First-principles data

compound  symmetry  case  functional  remark  result  expt.
Ti$_{2}$InN(10$\bar{1}$0) (P6$_{3}$/mmc)/ZrSiO$_{4}$(110) (I4$_{1}$/amd) junction  -  -  r2SCAN+rVV10  -  shortest interatomic distance across the interface 1.99 angstrom; interface dipole potential -0.17 eV  -
AgAl$_{3}$As$_{2}$Se$_{2}$  P$\bar{4}$m2, No. 115  -  HSE06 hybrid DFT  -  computed minimum direct band gap 2.07 eV  -
C$_{18}$H$_{12}$CrF$_{6}$  P$\bar{1}$, No. 2  -  r2SCAN+rVV10  -  electron effective mass at 14° from the a axis 1.1 m_0; electron effective mass at 17° from the normal to the ac plane 1.6 m_0; m$_{e}$* (2° from c*) 3.8 m_0  -
KNiIO6  P312  at 300 K  r2SCAN meta-GGA  -  phonon thermal conductivity 9.1 W/m-K; isotopically pure κ$_{ph}$ 9.2 W/m-K; lattice thermal conductivity at a grain size of 100 nm 6.5 W/m-K; lattice heat diffusivity 4.4 mm²/s; C$_{V}$/V 2.08 MJ/(m³ K); heat-capacity-weighted anharmonic phonon linewidth as a percentage of frequency 0.97  -
SnNbMoO6  P42nm  at 300 K  r2SCAN+U  -  wavenumber below which modes carry 50% of the heat in a polycrystal with 100 nm grains 115 cm^-1; wavenumber below which modes carry 90% of the heat in a polycrystal with 100 nm grains 243 cm^-1  -
Hf$_{2}$Zn$_{3}$Al  Pmm2, No. 25  -  r2SCAN meta-GGA  -  per-atom electron population of the occupied Hf(5d) states 3.6; occupied Hf 5d band centre relative to E$_{F}$ -2.07 eV; per-atom electron population of the occupied Zn(3d) states 9.9; occupied Zn 3d band centre relative to E$_{F}$ -7.44 eV; per-atom electron population of the occupied Al(3p) states 2.8; occupied Al 3p band centre relative to E$_{F}$ -3.14 eV  -
BaIr$_{2}$GaP  I4mm, No. 107  -  r2SCAN meta-GGA  -  formation energy -0.86 eV atom⁻¹  -
AlAsSb (Sb content 25%)/InAlAs (In content 31.25%) heterojunction, strained to InP (110)  -  -  HSE06 with spin–orbit coupling  -  conduction-band offset (In$_{0.3125}$Al$_{0.6875}$As minus AlAs$_{0.75}$Sb$_{0.25}$) -0.125 eV; valence-band offset (AlAs$_{0.75}$Sb$_{0.25}$ minus In$_{0.3125}$Al$_{0.6875}$As) 0.159 eV; computed band gap E$_{g}$ of AlAs$_{0.75}$Sb$_{0.25}$ 1.599 eV; computed band gap E$_{g}$ of In$_{0.3125}$Al$_{0.6875}$As 1.633 eV  -
PtCo$_{3}$Si$_{4}$  R3, No. 146  -  PET-OMAD-S (machine-learned potential)  without LO-TO splitting  maximum zone-center phonon frequency (no LO-TO splitting) 404 cm^-1  -
Ba$_{12}$Ag$_{6}$Ga  Im$\bar{3}$, No. 204  -  r2SCAN meta-GGA  -  Ba-site V$_{zz}$ -4.18 ×10²¹ V/m²; η of the EFG at Ba 1; Ba quadrupolar coupling constant C$_{Q}$ (absolute value) 23.9 MHz; highest Ba NQR frequency 13.8 MHz; Ag-site V$_{zz}$ 7.63 ×10²¹ V/m²; η of the EFG at Ag 0.31  -
ZnBe$_{2}$Se$_{3}$  Cc, No. 9  point defect F$_{Se}$, site 4a at 0.14 0.1 0.39  HSE06 hybrid DFT  -  transition level ε(+/−) measured from the VBM 2.08 eV; transition level ε(+/−) measured down from the CBM 1.46 eV  -
SnGeTe$_{3}$  P$\bar{3}$1m, No. 162  at 300 K  r2SCAN+rVV10  -  wavenumber below which modes carry 50% of the heat in a polycrystal with 100 nm grains 35 cm^-1; wavenumber below which modes carry 90% of the heat in a polycrystal with 100 nm grains 73 cm^-1  -
Gd$_{3}$Pd$_{7}$P$_{4}$  C2/m, No. 12  -  r2SCAN meta-GGA  -  formation energy -1.04 eV atom⁻¹  -
CdMgTe (Cd content 18.75%)/MgTe heterojunction, strained to Hg$_{0.6875}$Cd$_{0.3125}$Te (001)  -  -  HSE06 with spin–orbit coupling  -  conduction-band offset (MgTe minus Cd$_{0.1875}$Mg$_{0.8125}$Te) 0.253 eV; valence-band offset (Cd$_{0.1875}$Mg$_{0.8125}$Te minus MgTe) 0.138 eV; computed band gap E$_{g}$ of Cd$_{0.1875}$Mg$_{0.8125}$Te 2.537 eV; computed band gap E$_{g}$ of MgTe 2.928 eV  -
BaCaTiO4  P21/m  -  r2SCAN meta-GGA  -  E_above_hull 98 meV/atom; E$_{coh}$ 6.14 eV atom⁻¹; mass per unit volume 4.08 g/cm3  -
KYbO2  P63/mmc  -  r2SCAN meta-GGA  -  modulus of elasticity in shear 54.9 GPa; E 137 GPa; transverse contraction ratio 0.25; mass per unit volume 6.60 g/cm3; inverse volume compressibility 90.6 GPa; elastic anisotropy (universal index) 0.85  KYbO2 (α-NaFeO2 type, R-3m): density 6.61 g/cm³ (X-ray density)
Cu$_{2}$Lu$_{2}$STe$_{3}$  C2, No. 5  on the lattice of Cu2In2STe3  MACE-MPA-0 (machine-learned potential)  -  minimum optical phonon frequency ω$_{min}$ at the Γ point (imaginary modes negative) 16.69 cm^-1  -
molybdic anhydride  Pna2$_{1}$, No. 33  at 600 K  r2SCAN meta-GGA  -  median speed of heat-carrying phonons along the highest-κ direction 3.0 km s⁻¹; median τ$_{ph}$ (heat carriers, highest-κ direction) 0.57 ps  -
NbRuRhPt  Pmmm, No. 47  on the lattice of MoRuRhPt  optB88-vdW  -  DOS within ~0.2 eV of E$_{F}$ 0.545 states/eV per atom; mean Fermi speed 5.262 10⁵ m/s  -
PdAu$_{5}$Zn$_{6}$  Cmmm, No. 65  -  r2SCAN meta-GGA  -  mean atomic volume 15.3 A^3/atom  -
TaS$_{2}$BrCl  P$\bar{1}$, No. 2  -  r2SCAN+rVV10  -  m$_{e}$* at 13° from b 0.81 m_0; electron effective mass at 21° from [10$\bar{1}$] 4.2 m_0; electron effective mass at 18° from [1$\bar{1}$1] 4.7 m_0  -
Cs$_{2}$Te$_{2}$  Pbam, No. 55  point defect Se$_{Te}$  r2SCAN+rVV10 with HSE06 band edges  -  transition level ε(0/−) measured from the VBM 1.54 eV; transition level ε(0/−) measured down from the CBM 0.29 eV; transition level ε(−/2−) measured from the VBM 1.75 eV; transition level ε(−/2−) measured down from the CBM 0.08 eV  -
K$_{2}$Cu$_{2}$ThS$_{4}$  C2/m, No. 12  -  r2SCAN meta-GGA  -  K-site V$_{zz}$ -0.78 ×10²¹ V/m²; η of the EFG at K 0.43; K quadrupolar coupling constant C$_{Q}$ (absolute value) 1.14 MHz; highest K NQR frequency 0.587 MHz; Cu-site V$_{zz}$ 1.13 ×10²¹ V/m²; η of the EFG at Cu 0.77  -
PtAu2F8  P21/c  -  r2SCAN meta-GGA  -  conduction-band effective mass 3.20 m_0  -